Calculated properties

Within r2SCAN+U, Mg1 Ni1 O7 P2 [#2] is found to have a m*_DOS (electrons) of 23 m_e, a Nc at room temperature of 2.8e+21 cm⁻³, a ΔE to next CB (same spin) of 0.05 eV, an effective hole mass of 12 m_e, a valence-band density-of-states effective mass of 12 m_e and a Nv at room temperature of 9.9e+20 cm⁻³.
Within r2SCAN+rVV10, C24H16N2 [P-1] is found to have a m*_DOS (electrons) of 3.2 m_e, a Nc at room temperature of 1.4e+20 cm⁻³, an energy distance from the lowest conduction band to the next of 1.16 eV, an effective hole mass of 2.2 m_e, a valence-band density-of-states effective mass of 3.9 m_e and a Nv at room temperature of 1.9e+20 cm⁻³.
Sr2MgBiSb [Cmc21] was studied in r2SCAN+rVV10, where its m*_DOS (electrons) equals 0.42 m_e, its Nc at room temperature equals 6.9e+18 cm⁻³, its energy distance from the lowest conduction band to the next equals 0.83 eV, its effective hole mass equals 0.65 m_e, its valence-band density-of-states effective mass equals 1.3 m_e and its Nv at room temperature equals 3.6e+19 cm⁻³.
C18H14N2O2S2 [#14] was studied in r2SCAN+rVV10, where its m*_DOS (electrons) equals 7.9 m_e, its Nc at room temperature equals 5.6e+20 cm⁻³, its energy distance from the lowest conduction band to the next equals 0.00 eV, its effective hole mass equals 8.7 m_e, its valence-band density-of-states effective mass equals 8.6 m_e and its Nv at room temperature equals 6.3e+20 cm⁻³.
Ag1 Cu2 I4 Rb1 [#23] was studied in r2SCAN+rVV10, where its m*_DOS (electrons) equals 0.43 m_e, its Nc at room temperature equals 7e+18 cm⁻³, its energy distance from the lowest conduction band to the next equals 0.73 eV, its effective hole mass equals 1.5 m_e, its valence-band density-of-states effective mass equals 1.5 m_e and its Nv at room temperature equals 4.7e+19 cm⁻³.
Within r2SCAN+U+rVV10, Mn(NH3)2F2 [C2/m] is found to have a m*_DOS (electrons) of 0.51 m_e, a Nc at room temperature of 9.2e+18 cm⁻³, a ΔE to next CB (same spin) of 1.29 eV, an effective hole mass of 3.5 m_e, a valence-band density-of-states effective mass of 6.5 m_e and a Nv at room temperature of 4.2e+20 cm⁻³.
Ba1 Cu1 Sc1 Se1 Te2 [#63] was studied in r2SCAN+rVV10, where its m*_DOS (electrons) equals 0.58 m_e, its Nc at room temperature equals 1.1e+19 cm⁻³, its energy distance from the lowest conduction band to the next equals 0.32 eV, its effective hole mass equals 0.46 m_e, its valence-band density-of-states effective mass equals 0.52 m_e and its Nv at room temperature equals 9.3e+18 cm⁻³.
Within r2SCAN meta-GGA, K1 P3 Si2 [#15] is found to have a m*_DOS (electrons) of 0.69 m_e, a Nc at room temperature of 1.4e+19 cm⁻³, an energy distance from the lowest conduction band to the next of 0.00 eV, an effective hole mass of 1.8 m_e, a valence-band density-of-states effective mass of 6.5 m_e and a Nv at room temperature of 4.2e+20 cm⁻³.
Within r2SCAN meta-GGA, Ca1 Cu1 O8 Pu2 [#65] is found to have a m*_DOS (electrons) of 1.3 m_e, a Nc at room temperature of 3.6e+19 cm⁻³, a ΔE to next CB (same spin) of 0.64 eV, a ΔE from CBM to opposite-spin CBM of 1.27 eV, an effective hole mass of 4.7 m_e and a valence-band density-of-states effective mass of 4.0 m_e.
Na3RuH7 [P42/mnm] was studied in r2SCAN meta-GGA, where its m*_DOS (electrons) equals 1.5 m_e, its Nc at room temperature equals 4.6e+19 cm⁻³, its energy distance from the lowest conduction band to the next equals 0.34 eV, its effective hole mass equals 31 m_e, its valence-band density-of-states effective mass equals 27 m_e and its Nv at room temperature equals 3.5e+21 cm⁻³.
O21 P6 Ta2 Zn1 [#14] was studied in r2SCAN meta-GGA, where its m*_DOS (electrons) equals 8.3 m_e, its Nc at room temperature equals 6e+20 cm⁻³, its energy distance from the lowest conduction band to the next equals 0.00 eV, its effective hole mass equals 18 m_e, its valence-band density-of-states effective mass equals 17 m_e and its Nv at room temperature equals 1.8e+21 cm⁻³.
As1 C1 Li3 Ni1 O7 [#11] was studied in r2SCAN+U, where its m*_DOS (electrons) equals 23 m_e, its Nc at room temperature equals 2.8e+21 cm⁻³, its ΔE to next CB (same spin) equals 0.00 eV, its effective hole mass equals 12 m_e, its valence-band density-of-states effective mass equals 8.8 m_e and its Nv at room temperature equals 6.6e+20 cm⁻³.